First-principles data

O₄PuU (R3̄m, #166) by r²SCAN+U → U local moment 1.61 μB, Pu local moment 3.78 μB
Ag₂AlGaO₄ (I4̄, #82), electrons by r²SCAN with spin–orbit coupling (remark: The undoped crystal's own electrons and holes change the coefficient by 10 μV/K or more up to 10¹⁸ per cm³ at 900 K, and the second set's often at heavier doping and lower temperature too. Those values hang on the gap, and on giving electrons and holes the same relaxation time. r2SCAN usually makes a gap too narrow. HSE06 gives these bands a gap of 1.95 eV) → thermoelectric power at 900 K and a carrier density of 1e+18 cm⁻³ -375 μV K⁻¹, thermoelectric power at 900 K and a carrier density of 1e+19 cm⁻³ -288 μV K⁻¹, thermoelectric power at 900 K and a carrier density of 1e+20 cm⁻³ -122 μV K⁻¹
Bi₃Te₄ (P3̄m1, #164) by rev-vdW-DF2 → net magnetization 0.00 Bohr magnetons per atom
TiZrW2N4 (Amm2), on the lattice of TiNbW2N4 by DFT (r2SCAN) (remark: doubtful) → electron-phonon resistivity at 300 K 32.7 μΩ cm